Computed values

With MACE-MPA-0 (machine-learned potential), we obtain for Sr2ScNbO6 (space group No. 12) a cell volume V of 271.5 Å³ and a number of formula units Z of 2.

Calculations on Ba2SiO4 (space group Fddd) with PBE0+SOC yield a cell volume V of 978.0 Å³ and a number of formula units Z of 8.

Calculations on In3SeF7 (space group P3m1) with DFT (LDA) yield a cell volume V of 218.0 Å³, a number of formula units Z of 1 and a volume per atom of 19.82 Å³.

With DFT-PBEsol, we obtain for V2O2Se (space group No. 109) a cell volume V (20 atoms) of 286.5 Å³ and a volume per atom of 14.33 Å³.

Calculations on MnCoAl2 (space group P4/mmm) with PET-OMat-S (machine-learned potential) yield a cell volume V (Z = 1) of 48.63 Å³ and a volume per atom of 12.16 Å³.

Calculations on Rb2HgF6 (space group Fm-3m) with DFT-PBEsol yield a cell volume V (36 atoms) of 650.9 Å³.

With DFT-PBE, we obtain for Ta3Mn3B2C (space group No. 189) a cell volume V (Z = 1) of 98.28 Å³.

With r2SCAN+U, we obtain for TiV2O4 (space group No. 227) a cell volume V of 618.8 Å³ and a number of atoms in the cell of 56.